Zr2ScN in P63/mmc by AM05 (remark: doubtful: it includes the strain energy of another functional's geometry) -> energy of formation -1.02 eV/atom
SrTb2Se4 in Pnma by HSE06 (remark: 4f levels left out) -> calculated least direct gap 2.12 eV
Y5Pt2Au in I4/mcm by r2SCAN -> magnetisation 0.047 T, spin polarisation at Fermi level -2 %
La4PdZn3 in P4/mmm by r2SCAN -> states at the Fermi level per eV per atom of its element (La 5d) 1.27, states at the Fermi level per eV per atom of its element (La 4f) 0.11, states at the Fermi level per eV per atom of its element (Pd 4d) 0.15, states at the Fermi level per eV per atom of its element (Zn 3d) 0.021
Sc3Ge4 in Cmcm, boron interstitial (B_i) by r2SCAN -> binding energy of one added B atom -0.92 eV, volume that one added B atom takes up 3.5 Å³, change of the cell's net moment with one B atom added 0.00 μB
CsNaLiBr3 in Cmcm by r2SCAN -> r2SCAN gap without the coupling 5.31 eV
Rb3K2AuP2 in R-3m by r2SCAN+rVV10 -> energy of formation -0.48 eV/atom
Ba2Ge in Pnma, p-type carriers by r2SCAN + spin-orbit coupling (remark: The undoped crystal's own electrons and holes change the coefficient by 10 μV/K or more up to 10¹⁸ per cm³ at 300 K, up to 10¹⁹ at 600 K and up to 10²⁰ at 900 K, and the second set's often at heavier doping and lower temperature too. Those values, of which some even have their sign reversed, hang on the gap, and on giving electrons and holes the same relaxation time. r2SCAN usually makes a gap too narrow. HSE06 gives these bands a gap of 0.33 eV) -> Seebeck coefficient at 900 K (doping 1e+20 per cm³) 216 μV/K, Seebeck coefficient at 900 K (doping 1e+21 per cm³) 136 μV/K
K4(O2)6Br in Im-3 by r2SCAN -> electrons per atom (filled shells, K 3p) 6.0, band centre from the valence band top (filled shells, K 3p) -13.10 eV, electrons per atom (filled shells, Br 4p) 5.8, band centre from the valence band top (filled shells, Br 4p) -1.60 eV, electrons per atom (filled shells, O 2p) 4.0, band centre from the valence band top (filled shells, O 2p) -5.14 eV
Ni3PdSi4 in Pmm2 by r2SCAN -> shear modulus 70.3 GPa, Young's modulus 186 GPa, Poisson ratio 0.33, density 6.79 g/cm³, hydrostatic bulk modulus 173 GPa, universal anisotropy index 5.5
Sr4As3 in I-43d by r2SCAN+rVV10 -> absorption of a small sphere in water (400 to 700 nm) 3.7 μm²/μm³, absorption of a small sphere in water (700 to 1350 nm) 13 μm²/μm³
AgZn2InTe4 in I-42m, CB electrons by HSE06 + spin-orbit coupling -> highest power factor over relaxation time (300 K) 1.3 ×10¹⁰ W/(m K² s), highest power factor over relaxation time (600 K) 5.3 ×10¹⁰ W/(m K² s), highest power factor over relaxation time (900 K) 15 ×10¹⁰ W/(m K² s)
KTaF6 in Fm-3m, on the lattice of RbTaF6 by TM -> calculated smallest direct gap 6.437 eV
La3YO6 in R-3 by r2SCAN shifted to the HSE06 gap -> onset of direct absorption at 1 per μm 5.70 eV, calculated onset above band gap 0.32 eV, onset of direct absorption at 10 per μm 6.19 eV, direct absorption at 589 nm 0.00 per μm, efficiency of an ideal solar cell 0.5 μm thick by direct absorption 0.0 %
CsSiS3 in P-1, +1.5% uniaxial strain along [100] by PBEsol -> lowest optical phonon at the zone centre (negative if imaginary) 50.63 cm⁻¹, mean electronic relative permittivity 4.776, long-wavelength refractive index (mean over directions) 2.185
tetradymite (Bi2Te2S) in R-3m by HSE06+D3 -> lattice constant a 4.236 Å, lattice constant c 30.24 Å, density 7.477 g/cm³, mean distance to the nearest neighbour 3.003 Å; vs observed: a = 4.238, c = 29.589 Å (tetradymite), density = 7.3 g/cm³ (tetradymite, natural mineral)
Zr2SnO2(103) surface in I4/mmm by r2SCAN -> surface energy 1.04 J/m2
Sr2Pb3O8 in C2/m by the RPA on formation and cohesion (on r2SCAN's orbitals) -> cohesive energy by the RPA 4.16 eV per atom, formation energy by the RPA -1.723 eV per atom
Ca3SiN3H in C2/c by HSE06 -> calculated least direct gap 3.66 eV, calculated band gap with spin-orbit coupling 3.53 eV
ThMn12-type TiBe12 by r2SCAN -> vibrational free energy (50 K) 92 meV/atom, vibrational free energy (100 K) 92 meV/atom, vibrational free energy (200 K) 90 meV/atom, vibrational free energy (298 K) 82 meV/atom, vibrational free energy (600 K) 28 meV/atom, vibrational free energy (1000 K) -95 meV/atom
ordered GaP0.8Sb0.2 in R3m, on the lattice of Al5P4Sb by AM05 -> calculated band gap 0.00 eV
Bi2Mg4O9 in P-3c1, oxygen-site fluorine (F_O), site 6f at 0.3 0 0.25, in equilibrium with the phases into which the crystal would decompose by r2SCAN with HSE06 band edges (remark: further charges may be stable) -> formation energy with Fermi level in mid gap 0.13 eV
MoGa2 in Cmcm by the RPA on formation and cohesion (on r2SCAN's orbitals) -> cohesive energy by the RPA 4.15 eV per atom, formation energy by the RPA -0.217 eV per atom
AlAs/Al0.5625In0.4375P on GaAs(001) by HSE06 + spin-orbit coupling -> hole barrier from the first layer into the second 0.263 eV, calculated first layer's gap 1.97 eV, calculated second layer's gap 2.18 eV
Cu(H3PO4)2(H2PO4)2 in P-1 by r2SCAN+rVV10 -> nearest neighbours (H–O) 0.98 Å, nearest neighbours (P–O) 1.50 Å, nearest neighbours (Cu–O) 1.94 Å
La2OSeF2 in R-3m, F on Se's site, in the growth that favours it most by r2SCAN with HSE06 band edges (remark: further charges may be stable) -> formation energy with Fermi level at valence band top (charge +1) -1.53 eV
BaY2PdO5 in P4/mbm by r2SCAN -> highest mode slope 5.9 cm-1/GPa, highest mode Gruneisen parameter 1.21, least Gruneisen parameter of modes from 50 cm-1 0.72, bulk modulus 146 GPa
CaNb4O6 in P4/mmm by r2SCAN -> unscreened plasma energy of free electrons 3.44 eV, least unscreened plasma energy over polarisations 3.23 eV, lowest plasmon 13.03 eV, sunlight absorbed by an opaque piece 59 %, daylight through a 10 nm film 35 %, width of hyperbolic range 0.00 eV
GaNb3O9 in Pmc21, p-type carriers by HSE06 + spin-orbit coupling -> Seebeck coefficient at 900 K (doping 1e+18 per cm³) 795 μV/K, Seebeck coefficient at 900 K (doping 1e+19 per cm³) 597 μV/K, Seebeck coefficient at 900 K (doping 1e+20 per cm³) 399 μV/K, Seebeck coefficient at 900 K (doping 1e+21 per cm³) 203 μV/K
ordered La3Sn0.5Si0.5C in Fm-3m by HSE06 -> highest zone-centre vibration of the computed cell 408.3 cm⁻¹, Poisson's ratio (Hill average) 0.220, longitudinal speed of sound in a polycrystal 4.649 km/s, transverse speed of sound in a polycrystal 2.786 km/s, elastic Debye temperature 303.3 K
AgZnPS3O in P1 by LMBJ -> mean electron mass 1.22 m_e
Tl2UBr5Cl in I4mm by r2SCAN+rVV10 -> sizes of spin moments (with spin-orbit coupling, U) 1.74 μB